Calculated properties

Q: What does r²SCAN+rVV10 and r²SCAN give for CdS in R3m?
A: The largest longitudinal piezoelectric stress constant is 0.46 C/m², the longitudinal d_max is 10.0 pC/N, the maximum shear piezoelectric charge constant is 15.9 pC/N, the magnitude of the hydrostatic piezoelectric strain constant is 0.2 pC/N, the max. longitudinal piezo voltage constant g is 115 mV m/N and the largest squared thickness coupling factor is 2.8 %.